r2SCAN+rVV10 predicts that strontium telluride (SrTe2) (I4/mcm, no. 140) (at 300 kelvin) has a κ_lat (a axis) of 2.1 W m-1 K-1, a b-direction phonon thermal conductivity kph of 2.1 W m-1 K-1 and a phonon thermal conductivity parallel to c of 1.8 W m-1 K-1.
r2SCAN+rVV10 predicts that MgHg2Se2S (Cmc21, no. 36) has an energy of the nonpolar reference structure relative to the polar phase of 114 meV/atom.
r2SCAN+U predicts that magnesium cobalt vanadium oxide (MgCo2V2O8) (C2/m, no. 12) has a computed bandgap energy of 2.73 eV.
DFT (r2SCAN) predicts that copper manganese sulfide (CuMn5S8) (F-43m, no. 216) has a computed full band gap of the gapped spin channel of 0.65 eV.
DFT (r2SCAN) gives intermetallic La2Mg2Al15 (R-3m, no. 166) an energy width ΔE of the hyperbolic window of 0.00 eV and an average imaginary part of the interband relative permittivity (800–2500 nm) of 85.
DFT (r2SCAN) gives intermetallic Ag2AuGa2 (C2/c, no. 15) a number of electrons in occupied 4d states per Ag atom of 9.8, an Ag 4d-band center vs. EF (occupied states) of -5.31 eV, a number of electrons in occupied 5d states per Au atom of 9.6, an Au 5d-band center vs. EF (occupied states) of -5.15 eV, a number of electrons in occupied 4s states per Ga atom of 1.4 and a Ga 4s-band center vs. EF (occupied states) of -6.32 eV.
DFT (r2SCAN) gives hexagonal Li2O2 (P63/mmc) a shortest O–O distance of 1.53 Å and a first-neighbor distance r(Li–O) of 1.95 Å.
DFT (r2SCAN) predicts that intermetallic NbRu3Ga2 (P4/mmm, no. 123) has a L* of 78, a CIE a* of 0.00, a b* (CIELAB color) of -1 and a CIELAB chroma of 1.
DFT (r2SCAN) gives intermetallic BaCaZnIn (F-43m, no. 216) a number of electrons in occupied 5p states per In atom of 3.3 and an In 5p-band center vs. EF (occupied states) of -0.94 eV.
DFT (r2SCAN) gives strontium palladium copper antimonide (SrPdCuSb2) (P4/nmm, no. 129) (remark: metallic, and in good metals electrons carry most of the heat) a B/G of 3.50, a longitudinal wave speed cL of 3.76 km s⁻¹, a transverse elastic wave velocity vt of 1.71 km s⁻¹, an average elastic wave velocity vm of 1.93 km s⁻¹, a Debye temperature of 202 K and a minimum phonon thermal conductivity of 0.49 W m-1 K-1.
r2SCAN+rVV10 predicts that C18H30N12NiO8S6 (P-1, no. 2) has a mh* (∥ a) of 3.3 m_e.
r2SCAN+rVV10 predicts that P4/mmm TiAl(001) on I41/amd HfSiO4(100) has a shortest interatomic distance across the interface of 1.93 Å and an interface dipole of 0.51 eV.
DFT (r2SCAN) predicts that calcium metaborate (P-3c1, no. 165) has a magnetic moment of 0.00 μ_B/atom.
DFT (r2SCAN) gives intermetallic Ti3MnRu4 (P4/mmm, no. 123) a volume scaling exponent of the magnetic moment of 0.76 and a bulk modulus of elasticity of 214 GPa.
r2SCAN0 gives dolomite CaMg(CO3)2 (R-3) a formation energy per atom of -2.36 eV per atom. Experiment gives it a formation enthalpy of -2326.3 kJ/mol (dolomite, 298 K).
r2SCAN+U predicts that KFeGe2O6 (C2/c, no. 15) has an effective electron mass at 13° to the a* axis of 22 m_e and a me* (13° from [001]) of 48 m_e.
DFT (r2SCAN) gives intermetallic Ca2Mg (P4/mmm, no. 123) a mean atomic volume of 35.3 Å^3/atom.
DFT (r2SCAN) predicts that titanium nitride (Ti3N) (R-3c, no. 167) has a resistivity × MFP, worst axis of 19.5 ×10⁻¹⁶ Ω m².
r2SCAN+rVV10 gives cesium rubidium palladium bromide (CsRbPdBr4) (Pmmm, no. 47) a formation energy per atom of -1.35 eV per atom.
r2SCAN with HSE06 band edges gives a substitutional Be impurity at the B site in La3BO3N2 (Pnma, no. 62) a no-phonon line energy for electron trapping by the defect in charge state 0 of 1.46 eV, a reorganization energy for electron capture by the q = 0 defect of 0.87 eV, a mean phonon energy ħω for electron capture at q = 0 of 62 meV, a Huang–Rhys factor S (lower bound, electron capture, q = 0) of 14.1 and a configuration-coordinate crossing-point barrier for electron capture by the 0 charge state of 0.10 eV.
vdW-DF3-opt1 gives Rb2CsKAg4Te4 (C2/m, no. 12) (remark: doubtful: it includes the strain energy of another functional's geometry) a formation energy per atom of -0.65 eV per atom.
r2SCAN+rVV10 gives La6YS8 (Fm-3m) a mean atomic volume of 26.4 Å^3/atom.
DFT (r2SCAN) gives intermetallic Pd4In3 (R-3, no. 148) a ρ_calc of 10.66 g cm⁻³, an E_hull (compound itself excluded from the hull) of 21 meV/atom, a cohesive energy per atom of 3.94 eV per atom and a DOS(EF) of 0.37 per eV per atom.
r2SCAN+rVV10 predicts that SrSiAs2 (I-42d) has a principal component of the electric field gradient at the strontium site of 4.75 ×10²¹ V/m², an asymmetry parameter of the electric field gradient at Sr of 0.00, a modulus of the strontium nuclear quadrupole coupling e²Qq/h of 35.1 MHz, a highest Sr NQR frequency of 5.84 MHz, a principal component of the electric field gradient at the silicon site of 2.44 ×10²¹ V/m² and an asymmetry parameter of the electric field gradient at Si of 0.00.